Computed values

formula; space group; theory; result
cubic strontium hafnium oxide; -; r²SCAN; "strontium electric field gradient (Vzz) 0.00 ×10²¹ V/m²; hafnium electric field gradient (Vzz) 0.00 ×10²¹ V/m²; oxygen electric field gradient (Vzz) -1.51 ×10²¹ V/m²; asymmetry parameter of the electric field gradient at O 0.00; magnitude of the O quadrupole coupling constant 0.933 MHz; highest O NQR frequency 0.280 MHz"
PuN3O6; R3m, No. 160; r2SCAN+U; calculated energy gap 1.59 eV